Calculated properties

[HSE] Zn4SeS3 (P-43m), temperature: 300: κL,c (300 K, BTE, HSE06) = 20.21 W/m-K
[HSE] MgTiN2 (P2/c), temperature: 300: κL,c (300 K, BTE, HSE06) = 8.15 W/m-K
[HSE] MgAlPS (P3m1), temperature: 300: κL,c (300 K, BTE, HSE06) = 30.76 W/m-K